Calculated properties

PET-OMAD-S (machine-learned potential) gives monoclinic CuGaTe2 (space group Cm) a unit cell volume of 216.9 Å³ and a number of formula units Z of 2. BEEF-vdW gives tetragonal Rh3CuAl4 (space group P4/mmm) a volume of the unit cell of 108.8 Å³ and a number of atoms in the cell of 8.